At the r²SCAN level, monoclinic YCuMgO3 (P2_1/c, no. 14) shows a total magnetic moment of 0.00 μB per formula unit.
At the r²SCAN level, tetragonal Pt5InSi (P4/mmm, no. 123) shows a total magnetic moment of 0.00 μB per formula unit.
At the r²SCAN level, La5Mg4In (P4/mmm) shows a total magnetic moment of 0.01 μB per formula unit.
According to r²SCAN, tetragonal Ce2CoGa9Ge2 (P4/nmm, no. 129) has a total magnetic moment of 0.00 μB per formula unit.